crystal	symmetry	method	result
SrIrF6	P-1, #2	r2SCAN meta-GGA	elastic stiffness C11 93.7 GPa; elastic stiffness C12 36.4 GPa; elastic stiffness C13 37.1 GPa; elastic stiffness C22 78.4 GPa; elastic stiffness C23 38.2 GPa; elastic stiffness C33 83.9 GPa
YBi(AsO4)2	I-4m2, #119	r2SCAN meta-GGA	high-frequency relative permittivity 3.87; phonon contribution to the static permittivity 12.5; refractive index n 1.97; birefringence 0.113; sub-bandgap reflectance 0.106; electronic polarizability αe 19.1 Å³ per formula unit